## CsBa2YBr8 (space group P2/m)
r2SCAN+rVV10 results
theoretical band-gap energy: 4.04 eV

## trigonal Ca(SCN)2·4H2O (space group P3_221)
r2SCAN and r2SCAN+rVV10 results
clamped-ion dielectric permittivity ε(∞): 2.68
vibrational part of the static dielectric constant: 3.34
optical refractive index: 1.64
birefringence magnitude: 0.005
normal-incidence reflectance below the band gap: 0.058
α_e: 19.0 Å³ per formula unit

## orthorhombic YbZn2 (space group Imma)
r2SCAN meta-GGA results
C11: 131 GPa
C12: 22.6 GPa
C13: 45.4 GPa
C22: 103 GPa
C23: 41.2 GPa
C33: 89.7 GPa

## hexagonal ScRhGe (space group P-62m)
r2SCAN meta-GGA results
volume per atom: 16.4 Å3/atom

## rhombohedral BaGe7P12 (space group R-3), under biaxial strain of +2% in the (0001) plane, other dimensions fixed
HSE06 hybrid DFT results
theoretical minimum direct band gap: 1.724 eV

## tetragonal MgCd4O5 (space group I-4), conduction-band electrons
r2SCAN with spin–orbit coupling results
remark: The undoped crystal's own electrons and holes change the coefficient by 10 μV/K or more up to 10¹⁸ per cm³ at 900 K, and the second set's often at heavier doping and lower temperature too. Those values hang on the gap, and on giving electrons and holes the same relaxation time. r2SCAN usually makes a gap too narrow. HSE06 gives these bands a gap of 1.62 eV
S at carrier concentration 1e+18 cm⁻³ and T = 900 K: -309 μV/K
S at carrier concentration 1e+19 cm⁻³ and T = 900 K: -223 μV/K
S at carrier concentration 1e+20 cm⁻³ and T = 900 K: -88 μV/K

## orthorhombic Mg2InVN4 (space group Pmn2_1), conduction-band electrons
r2SCAN with spin–orbit coupling results
S at carrier concentration 1e+18 cm⁻³ and T = 600 K: -812 μV/K
S at carrier concentration 1e+19 cm⁻³ and T = 600 K: -614 μV/K
S at carrier concentration 1e+20 cm⁻³ and T = 600 K: -415 μV/K
S at carrier concentration 1e+21 cm⁻³ and T = 600 K: -217 μV/K

## tetragonal CdInAlTe4 (space group I-4)
perturbation theory (r2SCAN) results
AMSET input high-frequency relative permittivity: 7.9

## RbY3F10 (space group Fm-3m), (110) surface, ending in F (out of 5 F) over 2 F, 2 Y, 4 F (out of 5 F) and Rb2Y2F6, from the bulk band edges
HSE06 hybrid DFT results
surface EA: -0.32 eV

## rhombohedral Co2NiPtAl4 (space group R-3m)
r2SCAN meta-GGA results
average QTAIM charge of Co: -1.30 e
average QTAIM charge of Ni: -2.07 e
average QTAIM charge of Pt: -3.27 e
average QTAIM charge of Al: 1.99 e

## CdZnSeTe (space group I212121), at 4 GPa
r2SCAN meta-GGA results
remark: without LO-TO splitting
highest phonon wavenumber at q = 0 (without LO–TO splitting): 224 cm-1

## monoclinic Ba2AgAuO4 (space group C2/m)
r2SCAN-L results
remark: doubtful
directionally averaged hole effective mass (harmonic mean): 1.515 m0